[r2SCAN + SOC] Ca3MgO4 in #65, conduction-band electrons: highest power factor over relaxation time (300 K) = 7.4 ×10¹⁰ W/(m K² s), highest power factor over relaxation time (600 K) = 26 ×10¹⁰ W/(m K² s), highest power factor over relaxation time (900 K) = 52 ×10¹⁰ W/(m K² s)
[HSE06 + SOC] Cs2Cd(SeO3)2 in R-3m, electrons: highest power factor over relaxation time (300 K) = 4.2 ×10¹⁰ W/(m K² s), highest power factor over relaxation time (600 K) = 10 ×10¹⁰ W/(m K² s), highest power factor over relaxation time (900 K) = 15 ×10¹⁰ W/(m K² s)
[r2SCAN + SOC] Ca2ZnWN4 in #31, holes in the valence band (remark: The holes are so heavy that they may hop rather than move in bands, which the calculation assumes): highest power factor over relaxation time (300 K) = 16 ×10¹⁰ W/(m K² s), highest power factor over relaxation time (600 K) = 21 ×10¹⁰ W/(m K² s), highest power factor over relaxation time (900 K) = 23 ×10¹⁰ W/(m K² s)
[r2SCAN + SOC] B2 RhGa, conduction-band electrons (remark: The undoped crystal's own electrons and holes change the coefficient by 10 μV/K or more up to 10²¹ per cm³ at 300 K, up to 10²¹ at 600 K and up to 10²¹ at 900 K, and the second set's often at heavier doping and lower temperature too. Those values hang on the overlap, and on giving electrons and holes the same relaxation time. HSE06 gives these bands no gap): highest power factor over relaxation time (300 K) = 1.2 ×10¹⁰ W/(m K² s), highest power factor over relaxation time (600 K) = 6.0 ×10¹⁰ W/(m K² s), highest power factor over relaxation time (900 K) = 14 ×10¹⁰ W/(m K² s)
[HSE06 + SOC] r-BN in R3m, holes: highest power factor over relaxation time (300 K) = 40 ×10¹⁰ W/(m K² s), highest power factor over relaxation time (600 K) = 81 ×10¹⁰ W/(m K² s), highest power factor over relaxation time (900 K) = 120 ×10¹⁰ W/(m K² s)
[HSE06 + SOC] kesterite-type Ag2ZnGeS4, holes in the valence band: highest power factor over relaxation time (300 K) = 21 ×10¹⁰ W/(m K² s), highest power factor over relaxation time (600 K) = 45 ×10¹⁰ W/(m K² s), highest power factor over relaxation time (900 K) = 56 ×10¹⁰ W/(m K² s)
[r2SCAN + SOC] Sr5Bi3F in #140, holes in the valence band (remark: The undoped crystal's own electrons and holes change the coefficient by 10 μV/K or more up to 10¹⁸ per cm³ at 300 K, up to 10¹⁹ at 600 K and up to 10¹⁹ at 900 K, and the second set's often at heavier doping and lower temperature too. Those values hang on the gap, and on giving electrons and holes the same relaxation time. r2SCAN usually makes a gap too narrow. HSE06 gives these bands a gap of 0.01 eV): highest power factor over relaxation time (300 K) = 2.4 ×10¹⁰ W/(m K² s), highest power factor over relaxation time (600 K) = 7.0 ×10¹⁰ W/(m K² s), highest power factor over relaxation time (900 K) = 12 ×10¹⁰ W/(m K² s)
[HSE06 + SOC] Rb2SiAs2 in #72, conduction-band electrons: highest power factor over relaxation time (with a coefficient of at least 100 microvolt per K, 300 K) = 11 ×10¹⁰ W/(m K² s)
[HSE06 + SOC] Al2Se2S in #44, conduction-band electrons: highest power factor over relaxation time (with a coefficient of at least 100 microvolt per K, 300 K) = 6.4 ×10¹⁰ W/(m K² s), highest power factor over relaxation time (with a coefficient of at least 100 microvolt per K, 600 K) = 24 ×10¹⁰ W/(m K² s)
[r2SCAN + SOC] molybdite (molybdic anhydride), holes in the valence band: highest power factor over relaxation time (300 K) = 17 ×10¹⁰ W/(m K² s), highest power factor over relaxation time (600 K) = 34 ×10¹⁰ W/(m K² s), highest power factor over relaxation time (900 K) = 51 ×10¹⁰ W/(m K² s)
[HSE06 + SOC] AuNb(PO4)2 in #12, holes in the valence band (remark: The holes are so heavy that they may hop rather than move in bands, which the calculation assumes): highest power factor over relaxation time (300 K) = 6.0 ×10¹⁰ W/(m K² s), highest power factor over relaxation time (600 K) = 4.8 ×10¹⁰ W/(m K² s), highest power factor over relaxation time (900 K) = 3.7 ×10¹⁰ W/(m K² s)
[HSE06 + SOC] chalcopyrite CuGaTe2 in I-42d, electrons: highest power factor over relaxation time (with a coefficient of at least 100 microvolt per K, 300 K) = 8.2 ×10¹⁰ W/(m K² s), highest power factor over relaxation time (with a coefficient of at least 100 microvolt per K, 600 K) = 42 ×10¹⁰ W/(m K² s)
[r2SCAN + SOC] sulphohalite (Na6(SO4)2ClF), conduction-band electrons: highest power factor over relaxation time (300 K) = 3.1 ×10¹⁰ W/(m K² s), highest power factor over relaxation time (600 K) = 8.6 ×10¹⁰ W/(m K² s), highest power factor over relaxation time (900 K) = 15 ×10¹⁰ W/(m K² s)
[r2SCAN + SOC] weberite strontium pyroantimonate, conduction-band electrons: highest power factor over relaxation time (300 K) = 2.4 ×10¹⁰ W/(m K² s), highest power factor over relaxation time (600 K) = 6.6 ×10¹⁰ W/(m K² s), highest power factor over relaxation time (900 K) = 12 ×10¹⁰ W/(m K² s)
[r2SCAN + SOC] BiGaO3 in Pcca, holes: highest power factor over relaxation time (300 K) = 13 ×10¹⁰ W/(m K² s), highest power factor over relaxation time (600 K) = 29 ×10¹⁰ W/(m K² s), highest power factor over relaxation time (900 K) = 38 ×10¹⁰ W/(m K² s)
[r2SCAN + SOC] MgInGaF6 in #149, holes in the valence band: highest power factor over relaxation time (300 K) = 9.8 ×10¹⁰ W/(m K² s), highest power factor over relaxation time (600 K) = 23 ×10¹⁰ W/(m K² s), highest power factor over relaxation time (900 K) = 29 ×10¹⁰ W/(m K² s)
[r2SCAN + SOC] NaCuZrS3 in #63, holes in the valence band (remark: The undoped crystal's own electrons and holes change the coefficient by 10 μV/K or more up to 10¹⁸ per cm³ at 600 K and up to 10¹⁹ at 900 K, and the second set's often at heavier doping and lower temperature too. Those values hang on the gap, and on giving electrons and holes the same relaxation time. r2SCAN usually makes a gap too narrow. HSE06 gives these bands a gap of 1.40 eV): highest power factor over relaxation time (300 K) = 9.6 ×10¹⁰ W/(m K² s), highest power factor over relaxation time (600 K) = 18 ×10¹⁰ W/(m K² s), highest power factor over relaxation time (900 K) = 28 ×10¹⁰ W/(m K² s)
[r2SCAN + SOC] BaAs2P in #12, holes in the valence band (remark: The undoped crystal's own electrons and holes change the coefficient by 10 μV/K or more up to 10¹⁸ per cm³ at 600 K and up to 10¹⁹ at 900 K, and the second set's often at heavier doping and lower temperature too. Those values, of which some even have their sign reversed, hang on the gap, and on giving electrons and holes the same relaxation time. r2SCAN usually makes a gap too narrow. HSE06 gives these bands a gap of 0.91 eV): highest power factor over relaxation time (300 K) = 6.3 ×10¹⁰ W/(m K² s), highest power factor over relaxation time (600 K) = 16 ×10¹⁰ W/(m K² s), highest power factor over relaxation time (900 K) = 25 ×10¹⁰ W/(m K² s)
[r2SCAN + SOC] KPb2Br5 in #140, holes in the valence band: highest power factor over relaxation time (300 K) = 18 ×10¹⁰ W/(m K² s), highest power factor over relaxation time (600 K) = 28 ×10¹⁰ W/(m K² s), highest power factor over relaxation time (900 K) = 30 ×10¹⁰ W/(m K² s)
[r2SCAN + SOC] Ba2YAuO6 in #225, holes in the valence band: highest power factor over relaxation time (300 K) = 15 ×10¹⁰ W/(m K² s), highest power factor over relaxation time (600 K) = 24 ×10¹⁰ W/(m K² s), highest power factor over relaxation time (900 K) = 30 ×10¹⁰ W/(m K² s)
[r2SCAN + SOC] InSnTe in #166, holes in the valence band (remark: The undoped crystal's own electrons and holes change the coefficient by 10 μV/K or more up to 10¹⁸ per cm³ at 300 K, up to 10¹⁹ at 600 K and up to 10¹⁹ at 900 K, and the second set's often at heavier doping and lower temperature too. Those values, of which some even have their sign reversed, hang on the gap, and on giving electrons and holes the same relaxation time. r2SCAN usually makes a gap too narrow. HSE06 gives these bands a gap of 0.20 eV): highest power factor over relaxation time (300 K) = 4.4 ×10¹⁰ W/(m K² s), highest power factor over relaxation time (600 K) = 9.6 ×10¹⁰ W/(m K² s), highest power factor over relaxation time (900 K) = 15 ×10¹⁰ W/(m K² s)
[r2SCAN + SOC] BaB2O4 in R3c, electrons: highest power factor over relaxation time (300 K) = 3.1 ×10¹⁰ W/(m K² s), highest power factor over relaxation time (600 K) = 8.6 ×10¹⁰ W/(m K² s), highest power factor over relaxation time (900 K) = 15 ×10¹⁰ W/(m K² s)
[r2SCAN + SOC] orthorhombic disilver sulfate, conduction-band electrons: highest power factor over relaxation time (300 K) = 2.9 ×10¹⁰ W/(m K² s), highest power factor over relaxation time (600 K) = 8.0 ×10¹⁰ W/(m K² s), highest power factor over relaxation time (900 K) = 14 ×10¹⁰ W/(m K² s)
[HSE06 + SOC] TeSO4 in #46, conduction-band electrons: highest power factor over relaxation time (300 K) = 15 ×10¹⁰ W/(m K² s), highest power factor over relaxation time (600 K) = 29 ×10¹⁰ W/(m K² s), highest power factor over relaxation time (900 K) = 41 ×10¹⁰ W/(m K² s)